Ti2Cu2In (I4/mmm)
functional: r²SCAN
density: 7.15 g/cm³
cohesive energy: 4.06 eV/atom
states at Fermi level: 0.58 per eV per atom

AsOCl3 (No. 11)
functional: r2SCAN+D4
formation energy: -0.79 eV per atom

Li2MgGa (No. 225)
functional: GGA-PBE
formation energy: -0.21 eV per atom

Ca2Mn3Fe (No. 5)
functional: r²SCAN
largest atomic moment: 4.09 μB
magnetisation: 0.00 T
size of the spin polarisation at Fermi level: 0.0 %
lead of parallel spins over the best other order: -162 meV per magnetic atom